DFT results

## Rb5SiO4(OH) (C2/m)
r2SCAN meta-GGA results
clamped-ion dielectric permittivity ε(∞): 2.59
ionic contribution to the dielectric constant: 5.72
refractive index: 1.61
refractive index anisotropy (Δn): 0.011
electronic zero-frequency reflectivity R(0): 0.055
electronic contribution to the polarizability: 18.9 Å³ per formula unit

## Ba3LaInS6 (R-3c)
HSE06 hybrid DFT results
clamped-ion dielectric permittivity ε(∞): 5.26
refractive index: 2.29
refractive index anisotropy (Δn): 0.102
electronic zero-frequency reflectivity R(0): 0.154
electronic contribution to the polarizability: 42.2 Å³ per formula unit

## orthorhombic SrCaMnTe₃ (Cmcm, no. 63)
HSE06 hybrid DFT results
clamped-ion dielectric permittivity ε(∞): 6.21
refractive index: 2.49
refractive index anisotropy (Δn): 0.055
electronic zero-frequency reflectivity R(0): 0.183
electronic contribution to the polarizability: 28.9 Å³ per formula unit

## monoclinic CoCl₂·2H₂O (C2/m, no. 12)
HSE06 hybrid DFT results
clamped-ion dielectric permittivity ε(∞): 2.84
refractive index: 1.68
refractive index anisotropy (Δn): 0.094
electronic zero-frequency reflectivity R(0): 0.065
electronic contribution to the polarizability: 9.65 Å³ per formula unit
experiment: refractive index 1.62

## monoclinic AgVO₂F₂ (P2₁/m, no. 11)
HSE06 hybrid DFT results
clamped-ion dielectric permittivity ε(∞): 4.10
refractive index: 2.03
refractive index anisotropy (Δn): 0.413
electronic zero-frequency reflectivity R(0): 0.115
electronic contribution to the polarizability: 9.53 Å³ per formula unit

## Li2FeBr4 (Cmmm)
r2SCAN+U and HSE06 results
clamped-ion dielectric permittivity ε(∞): 3.42
ionic contribution to the dielectric constant: 6.63
refractive index: 1.85
refractive index anisotropy (Δn): 0.079
electronic zero-frequency reflectivity R(0): 0.089
electronic contribution to the polarizability: 17.5 Å³ per formula unit

## orthorhombic PbIn₂S₄ (Pnma, no. 62)
HSE06 hybrid DFT results
clamped-ion dielectric permittivity ε(∞): 8.67
refractive index: 2.94
refractive index anisotropy (Δn): 0.008
electronic zero-frequency reflectivity R(0): 0.243
electronic contribution to the polarizability: 27.1 Å³ per formula unit

## monoclinic FeC₆O₄Cl₂·3H₂O (C2/c, no. 15)
HSE06 hybrid DFT results
clamped-ion dielectric permittivity ε(∞): 3.83
refractive index: 1.96
refractive index anisotropy (Δn): 0.746
electronic zero-frequency reflectivity R(0): 0.105
electronic contribution to the polarizability: 26.7 Å³ per formula unit